{"compound": "silver barium lanthanum telluride AgBaLaTe3", "space_group": "Cmcm", "method": "r²SCAN", "unit cell volume (24 atoms) [Å³]": 840.5}
{"compound": "platinum nickel germanide PtNi3Ge4", "space_group": "P4/mmm", "method": "PBE", "unit cell volume (Z = 1) [Å³]": 113.1}
{"compound": "CaGeI4", "space_group": "C2/m", "method": "r²SCAN+rVV10", "unit cell volume [Å³]": 455.0, "number of formula units Z": 2}
{"compound": "La2FeGaC", "space_group": "P4/mmm", "method": "rMS-RPBEl", "remark": "doubtful", "unit cell volume (5 atoms) [Å³]": 107.0}
{"compound": "intermetallic La3Pt4Zn7", "space_group": "Immm", "method": "r²SCAN", "unit cell volume [Å³]": 537.6, "number of formula units Z": 2}
{"compound": "copper silicide CuSi3", "space_group": "Cmcm", "method": "r²SCAN", "unit cell volume (Z = 8) [Å³]": 532.5}
{"compound": "tin silicide SnSi5", "space_group": "P3m1", "method": "LDA", "unit cell volume [Å³]": 129.2, "number of atoms in the cell": 6}
{"compound": "SrGe2O5", "space_group": "P-1", "method": "r²SCAN", "unit cell volume [Å³]": 191.5, "number of formula units Z": 2, "volume per atom [Å³]": 11.97}
{"compound": "sphalerite zinc selenide", "method": "PET-OMat-S+D3(BJ) (machine-learned potential)", "unit cell volume (Z = 4) [Å³]": 181.4}
{"compound": "MgTiNiZn", "space_group": "F-43m", "method": "r²SCAN", "unit cell volume (Z = 4) [Å³]": 230.6, "volume per atom [Å³]": 14.41}
{"compound": "Al4Bi3Sb", "space_group": "I4mm", "method": "PBEsol", "unit cell volume (16 atoms) [Å³]": 439.9}
{"compound": "Sc8Se6Te3S3", "space_group": "P2/m", "method": "HSE06+D3", "unit cell volume [Å³]": 510.3, "number of formula units Z": 1}
{"compound": "Pb2SbI", "space_group": "P3m1", "method": "PBEsol", "unit cell volume [Å³]": 158.0, "number of atoms in the cell": 4, "volume per atom [Å³]": 39.51}
{"compound": "Be2Mn", "space_group": "P63/mmc", "method": "PBE", "unit cell volume [Å³]": 100.2, "number of atoms in the cell": 12, "volume per atom [Å³]": 8.348}
{"compound": "mercury silver aluminum telluride Hg2AgAlTe4", "space_group": "I-42m", "method": "LDA", "unit cell volume [Å³]": 499.8, "number of formula units Z": 2, "volume per atom [Å³]": 31.24}
{"compound": "wurtzite InP", "space_group": "P63mc", "method": "LDA", "unit cell volume [Å³]": 100.4, "number of formula units Z": 2}
{"compound": "Y2AsSe", "space_group": "R-3m", "method": "r²SCAN", "unit cell volume (hexagonal axes, Z = 3) [Å³]": 292.2}
{"compound": "B19 TiPd", "method": "PET-OMat (a learned potential that was trained on PBE), at its own relaxed structure and not DFT's", "unit cell volume [Å³]": 62.80, "number of formula units Z": 2}
{"compound": "tantalum rhenium boride TaReB2", "space_group": "Amm2", "method": "r²SCAN", "unit cell volume (8 atoms) [Å³]": 84.24}
{"compound": "intermetallic SrY", "space_group": "Cmmm", "method": "PBEsol", "unit cell volume [Å³]": 152.6, "number of atoms in the cell": 4}
{"compound": "NaBaSi2O6", "space_group": "P4/mmm", "method": "r²SCAN", "unit cell volume [Å³]": 102.8, "number of atoms in the cell": 10, "volume per atom [Å³]": 10.28}
{"compound": "Mg4SSe3", "space_group": "Pmn21", "method": "r²SCAN", "unit cell volume [Å³]": 403.7, "number of formula units Z": 2}
{"compound": "intermetallic SmPd2Ga2", "space_group": "I4/mmm", "method": "LDA", "unit cell volume [Å³]": 178.1, "number of formula units Z": 2}
{"compound": "zirconium aluminum nitride Zr2AlN", "space_group": "Pmmn", "method": "r²SCAN", "unit cell volume [Å³]": 254.4, "number of atoms in the cell": 16, "volume per atom [Å³]": 15.90}
{"compound": "intermetallic Be5Pt", "space_group": "F-43m", "method": "PBEsol", "unit cell volume [Å³]": 209.6, "number of atoms in the cell": 24, "volume per atom [Å³]": 8.735}
{"compound": "intermetallic LiScAuIn", "space_group": "F-43m", "method": "r²SCAN", "unit cell volume [Å³]": 288.0, "number of formula units Z": 4}
{"compound": "strontium magnesium chloride Sr2MgCl6", "space_group": "C2/m", "method": "r²SCAN+D3(BJ)", "unit cell volume [Å³]": 445.1, "number of formula units Z": 2}
{"compound": "lithium copper tantalum sulfide LiCu2TaS4", "space_group": "P-42m", "method": "WC", "unit cell volume (8 atoms) [Å³]": 182.4, "volume per atom [Å³]": 22.80}
{"compound": "PbCdSn2S4", "space_group": "C2/m", "method": "MACE-MPA-0 (machine-learned potential)", "unit cell volume (16 atoms) [Å³]": 405.5}
{"compound": "copper mercury aluminum telluride CuHg2AlTe4", "space_group": "I-4", "method": "PBEsol", "unit cell volume [Å³]": 485.7, "number of atoms in the cell": 16}
{"compound": "Ag2PbSiS4", "space_group": "I-42m", "method": "r²SCAN", "unit cell volume (16 atoms) [Å³]": 349.1, "volume per atom [Å³]": 21.82}
{"compound": "D0c Pt3Al", "method": "PET-OMat-S (machine-learned potential)", "unit cell volume (Z = 4) [Å³]": 241.4}